First-principles data

Formula; Theory; Remark; Result
I41/amd YVO4(100) on Fm-3m Cs2SnCl6(111); r2SCAN+rVV10; -; "work of separation 0.434 J/m²; shortest distance across 2.91 Å; interface dipole 1.06 eV"
Co2MnSn(111) [Fm-3m]/actinium oxide (0001) [P-3m1] interface; r2SCAN+rVV10; this method failed a lab check: work of separation; work of separation 2.31 J/m²
Pd7Se4(100) [P21212]/gold(111) [Fm-3m] interface; r2SCAN+rVV10; -; "work of separation 1.89 J/m²; shortest distance across 2.64 Å; contact potential -0.262 eV"
CoGa3(100) [P42/mnm]/copper(110) [Fm-3m] interface, coincidence cell 3; r2SCAN+rVV10; -; "work of separation 2.80 J/m²; shortest distance across 2.34 Å; contact potential -0.239 eV"
P-3m1 TiTe2(0001) on P21/c Bi2O3(11-1); r2SCAN+rVV10; this method failed a lab check: work of separation; work of separation 0.33 J/m²
P6322 CaTa4O11(10-12) on Cmcm BaZnOS(010); r2SCAN+rVV10; -; "work of separation 1.05 J/m²; shortest distance across 2.39 Å; interface dipole 0.153 eV"
bilayer TaCoTe3; r2SCAN+rVV10; this method failed a lab check: work of separation; work of separation 0.327 J/m²
Ti5Si4(001) [P41212]/ruthenium aluminide (100) [Pm-3m] interface; r2SCAN+rVV10; -; "work of separation 6.23 J/m²; shortest distance across 2.39 Å; contact potential -0.84 eV"
calcium peroxide (001) [I4/mmm]/InGaAs2(100) [P-4m2] [zincblende (110)] interface, coincidence cell 2; r2SCAN+rVV10; -; "work of separation 0.835 J/m²; shortest distance across 1.73 Å; interface dipole -0.188 eV"
molybdenum monoboride (001) [I41/amd]/thorium monotelluride (110) [Pm-3m] interface; r2SCAN+rVV10; -; "work of separation 2.54 J/m²; shortest distance across 2.77 Å; contact potential 2.04 eV"
NbRuSb(100) [F-43m]/barium sulfide (100) [Fm-3m] interface; r2SCAN+rVV10; -; "work of separation 1.35 J/m²; shortest distance across 2.62 Å; interface dipole 2.10 eV"
molybdenum phosphide (0001) [P-6m2]/molybdenum dioxide (101) [P42/mnm] interface; r2SCAN+rVV10; -; "work of separation 4.14 J/m²; shortest distance across 1.97 Å"
platinum(111) [Fm-3m]/cobalt disilicide (111) [Fm-3m] interface; r2SCAN+rVV10; -; "work of separation 4.35 J/m²; shortest distance across 2.26 Å; contact potential 0.567 eV"
silver(111)/Sc-terminated scandium diboride (11−21) interface; r2SCAN+rVV10; -; "work of separation 1.79 J/m²; work of adhesion (at most twice the metal's surface energy) 1.79 J/m²; contact angle 63 degrees; spacing 1.97 Å"
P42/mnm GeO2(100) on P21/c ZrO2(110); r2SCAN+rVV10; -; "work of separation 0.870 J/m²; shortest distance across 1.81 Å; interface dipole 1.99 eV"
CuAl(001) [C2/m]/cesium hydride (100) [Fm-3m] interface; r2SCAN+rVV10; this method failed a lab check: work of separation; work of separation 0.93 J/m²
titanium nitride (100) [Fm-3m]/Cu3Al(001) [Pmmn] interface; r2SCAN+rVV10; -; "work of separation 1.66 J/m²; shortest distance across 2.03 Å; contact potential -1.95 eV"
F-43m ZnSe(100) on P213 ZrOS(100), fit 2; r2SCAN+rVV10; -; "work of separation 2.06 J/m²; shortest distance across 2.35 Å; interface dipole 0.850 eV"
molybdenum(110)/beryllium aluminate (100) interface; r2SCAN+rVV10; this method failed a lab check: a work of adhesion's change between two substrates; "work of separation 1.89 J/m²; work of adhesion (at most twice the metal's surface energy) 1.89 J/m²; contact angle 116 degrees"
tantalum dioxide (100) [P42/mnm]/AlGaN2(100) [Pmc21] [wurtzite (11-20)] interface; r2SCAN+rVV10; this method failed a lab check: work of separation; work of separation 3.03 J/m²
copper(001)/lanthanum indate (100) interface; r2SCAN+rVV10; this method failed a lab check: a work of adhesion's change between two substrates; "work of separation 1.48 J/m²; work of adhesion (at most twice the metal's surface energy) 1.48 J/m²; contact angle 105 degrees"
chromium monoboride (010) [Cmcm]/SrBiO3(010) [P21/c] interface; r2SCAN+rVV10; this method failed a lab check: work of separation; work of separation 3.12 J/m²
Fm-3m CeO2(110) on P-3m1 Cs2PtC2(10-10); r2SCAN+rVV10; -; "work of separation 0.54 J/m²; shortest distance across 2.88 Å; interface dipole 1.27 eV"
tantalum disilicide (0001) [P6422]/Cu2SnTe3(101) [Imm2] interface; r2SCAN+rVV10; -; "work of separation 1.92 J/m²; shortest distance across 2.25 Å; contact potential -0.06 eV"